Calculated properties

Crystal  Space group  Functional  Result
AuCuGa4  P4/mmm  SOGGA  cell volume 101.7 Å³; number of formula units Z 1; volume per atom 16.95 Å³
BSe  R-3m  rev-vdW-DF2  cell volume (hexagonal axes, Z = 6) 195.2 Å³; volume per atom 16.27 Å³
NiPtBi3  P2_1/m  DFT (r2SCAN)  unit-cell volume 235.1 Å³; number of atoms in the cell 10; volume per atom 23.51 Å³
RbVOBrCl3  P1  hybrid DFT (HSE06)  unit cell volume 213.6 Å³; number of atoms in the cell 7
ordered CdS0.75Se0.25  Cm  PBEsol+D3(BJ)  conventional cell volume (16 atoms) 403.4 Å³; volume per atom 25.21 Å³
MgH2  Pbcn  r2SCAN+rVV10  conventional cell volume 238.6 Å³; number of formula units Z 8
BaBe13  Fm-3c  DFT (r2SCAN)  volume of the conventional unit cell (Z = 8) 1200 Å³; volume per atom 10.71 Å³
ThBeAsN  P4/nmm  HSE06+D3  volume of the conventional unit cell 131.2 Å³; number of formula units Z 2
fcc Pb  -  LAK  unit cell volume 140.9 Å³; number of atoms in the cell 4
skutterudite LaRu4Sb12  -  DFT (r2SCAN)  unit cell volume 814.0 Å³; number of atoms in the cell 34
Fe3NiB2  Fmm2  DFT (LDA)  unit cell volume (24 atoms) 199.4 Å³
LiB6  Cmmm  DFT (r2SCAN)  unit cell volume (28 atoms) 207.8 Å³